First-principles data

S in place of Si at the interface of C54-TiSi2(010) on Si(001) (1.35×10¹⁴ per cm²) was studied in HSE06 (remark: the contact is strongly strained; an idealized interface; the same calculation in r2SCAN failed its lab check), where its energy relative to the main interface site (in place of Si, in the interior of Si) equals 2.77 eV, its energy relative to the main interface site (in place of Si, in the third atomic layer of Si) equals 0.45 eV, its energy relative to the main interface site (in place of Si, in the first atomic layer of Si) equals 0.00 eV, its energy relative to the main interface site (in place of Si, in the second atomic layer of C54-TiSi2) equals 0.09 eV and its energy relative to the main interface site (in place of Si, in the interior of C54-TiSi2) equals 0.90 eV. Within HSE06, Sn_Si at the MoSi2(110)/Si(111) interface (areal density 1.95 × 10¹⁴ cm⁻²) (remark: a nearly equal site gives another shift; the contact is strongly strained; an idealized interface; the same calculation in r2SCAN failed its lab check) is found to have an energy relative to the main interface site (in place of Si, in the interior of Si) of 0.49 eV, an energy relative to the main interface site (in place of Si, in the third atomic layer of Si) of 0.36 eV, an energy relative to the main interface site (in place of Si, in the first atomic layer of MoSi2) of 0.00 eV and an energy relative to the main interface site (in place of Si, in the interior of MoSi2) of 2.27 eV. Within r2SCAN, In_Si at the NiSi(010)/Si(001) interface (areal density 1.69 × 10¹⁴ cm⁻²) (remark: an idealized interface; this method failed its lab check) is found to have an energy relative to the main interface site (in place of Si, in the interior of NiSi) of 0.56 eV. Within HSE06, Sc in place of Pt at the interface of PtSi(001) on Si(001) (0.84×10¹⁴ per cm²) (remark: another sort of site lies lower; an idealized interface; the same calculation in r2SCAN failed its lab check) is found to have an energy relative to the main interface site (in place of Pt, in the fourth atomic layer of PtSi) of 0.00 eV and an energy relative to the main interface site (in place of Pt, in the interior of PtSi) of 1.69 eV. Within r2SCAN, H interstitial at the MoSi2(110)/Si(111) interface (areal density 1.95 × 10¹⁴ cm⁻²) (remark: the contact is strongly strained; an idealized interface; this method failed its lab check) is found to have an energy relative to the main interface site (as an interstitial, in the interior of Si) of 1.58 eV, an energy relative to the main interface site (as an interstitial, in the interface) of 0.00 eV and an energy relative to the main interface site (as an interstitial, in the interior of MoSi2) of 1.32 eV. Be_Al or Be_Ga at the Al0.5Ga0.5As/GaAs(001) interface (areal density 1.56 × 10¹⁴ cm⁻²) was studied in r2SCAN, where its energy relative to the main interface site (in place of Ga, in the interior of Al0.5Ga0.5As) equals 0.17 eV and its energy relative to the main interface site (in place of Al, in the interior of Al0.5Ga0.5As) equals 0.16 eV.